Computed values

Q: What does DFT-HSE06 give for CsRb3W2S8 (cesium rubidium tungsten sulfide) (space group #164)?
A: The calculated band-gap energy is 2.88 eV.

Q: What does r²SCAN+rVV10 give for Rb4Pu3SnTe8 (rubidium plutonium tin telluride) (space group #166)?
A: The formation energy from the elements is -1.25 eV atom⁻¹.

Q: What does DFT-r2SCAN give for Ba8W3Re2O24 (barium tungsten rhenium oxide) (space group #166)?
A: The ⟨V_Bader⟩(Ba) is 22.3 Å^3, the ⟨V_Bader⟩(W) is 9.1 Å^3, the ⟨V_Bader⟩(Re) is 8.7 Å^3 and the ⟨V_Bader⟩(O) is 13.4 Å^3.

Q: What does r²SCAN+rVV10 give for CsHo2Ag3Te5 (cesium holmium silver telluride) (space group #63)?
A: The electron effective mass m* is 0.56 m₀.